Simulation summary

We ran r2SCAN on copper tantalum oxide (CuTaO₃) (Pnma) and found that its unit cell volume is 224.2 Å³ and its number of formula units Z is 4.
We ran MACE-MPA-0 (machine-learned potential) on intermetallic La₂Ni₂In (P4/mbm) and found that its unit cell volume is 228.0 Å³, its number of atoms in the cell is 10 and its volume per atom is 22.80 Å³.
When Ag2GaBS4 (I-4) is calculated with r2SCAN, the conventional cell volume is 300.5 Å³ and the number of formula units Z is 2.
When (H3O)Cl·5H2O (Pbcm) is calculated with r²SCAN+rVV10, the unit-cell volume is 676.8 Å³, the number of atoms in the cell is 80 and the volume per atom is 8.460 Å³.
When barium vanadium oxide (BaV₁₃O₁₈) (P1̄) is calculated with r²SCAN+U, the conventional cell volume is 342.7 Å³ and the number of formula units Z is 1.
When Ta₄Nb₄C₇P (Imm2) is calculated with PBEsol, the cell volume V (Z = 2) is 381.3 Å³ and the volume per atom is 11.92 Å³.
When francium lanthanum oxide (FrLaO₂) (P6₃/mmc) is calculated with r2SCAN, the conventional cell volume (8 atoms) is 175.0 Å³.
We ran BEEF-vdW on Ta3NbAs4Se4 (Pm) and found that its volume of the unit cell is 237.6 Å³ and its number of formula units Z is 1.
When intermetallic IrNi₃Cu₂ (P3̄m1) is calculated with r²SCAN+rVV10, the volume of the unit cell (12 atoms) is 137.4 Å³ and the volume per atom is 11.45 Å³.
We ran r2SCAN on zinc-blende MgSe (F-43m) and found that its unit cell volume is 210.3 Å³ and its number of formula units Z is 4.
When SnCO₄ (P321) is calculated with PBEsol, the cell volume (12 atoms) is 174.2 Å³.
When L12 Pt₃Sn (Pm3̄m) is calculated with PBEsol, the unit cell volume is 64.29 Å³ and the number of atoms in the cell is 4.
When GaInAsSb (C2/m) is calculated with PBE, the volume of the unit cell is 194.1 Å³ and the number of atoms in the cell is 8.
We ran PBEsol on magnesium cadmium sulfide (MgCdS₂) (Pmc2₁) and found that its volume of the conventional unit cell is 189.0 Å³ and its number of formula units Z is 2.
When intermetallic RuCoPtNi (Pmmm) is calculated with PET-OMat-S (machine-learned potential) (remark: not the ground state), the unit cell volume (4 atoms) is 51.47 Å³.
When FeAl3Si2 (Pbcn) is calculated with r2SCAN, the unit cell volume is 341.3 Å³ and the number of formula units Z is 4.
When MgCdBe2Se4 (P3m1) is calculated with r2SCAN, the volume of the conventional unit cell is 177.1 Å³ and the number of formula units Z is 1.
When CaW2O6 (P-31m) is calculated with r2SCAN, the volume of the unit cell (9 atoms) is 117.4 Å³.
We ran HSE06 on intermetallic Rh₃Sn₄ (P1̄) and found that its volume of the conventional unit cell (7 atoms) is 138.1 Å³ and its volume per atom is 19.73 Å³.
When cesium mercury oxide (Cs₂HgO₂) (I4/mmm) is calculated with r2SCAN, the unit cell volume (10 atoms) is 284.0 Å³.
We ran vdW-DF-C09 on ZnCl2 (R-3m) and found that its unit cell volume (hexagonal axes) is 184.4 Å³ and its number of atoms in the cell is 9.
We ran rev-vdW-DF2 on YZrPSe (R3m) and found that its unit cell volume (hexagonal axes, 12 atoms) is 255.5 Å³ and its volume per atom is 21.29 Å³.
When Pb4SSe3 (C2/m) is calculated with HSE06, the conventional cell volume is 458.2 Å³ and the number of atoms in the cell is 16.
When magnesium tin iodide (MgSn₂I₆) (C2/m) is calculated with r²SCAN+rVV10, the unit-cell volume is 703.7 Å³, the number of formula units Z is 2 and the volume per atom is 39.10 Å³.
When Ti2PtSiGe (I4/m) is calculated with PET-OMat-S (machine-learned potential), the unit-cell volume is 618.1 Å³ and the number of formula units Z is 8.
When intermetallic TiCd₂ (P4/nmm) is calculated with PET-MAD-S 1.6 (machine-learned potential), the unit cell volume is 117.9 Å³ and the number of atoms in the cell is 6.
We ran r²SCAN+U on W10O29 (P2/m) and found that its unit cell volume (78 atoms) is 1080 Å³.
We ran r2SCAN on Ti₉C₇Bi₂ (P3̄m1) and found that its volume of the unit cell is 226.8 Å³ and its number of formula units Z is 1.
When intermetallic AuIn (Pnma) is calculated with r2SCAN, the volume of the conventional unit cell is 170.1 Å³ and the number of atoms in the cell is 8.
We ran PBE on intermetallic PtCo₂NiAl₄ (P4/mmm) and found that its unit cell volume (Z = 1) is 100.1 Å³.
We ran EAM (force field) on intermetallic Ni₇Cu₂ (C2/m) and found that its unit cell volume (18 atoms) is 199.7 Å³.
When lithium yttrium aluminum sulfide (LiY₆Al₃S₁₄) (P3) is calculated with r2SCAN, the volume of the conventional unit cell is 493.2 Å³ and the number of atoms in the cell is 24.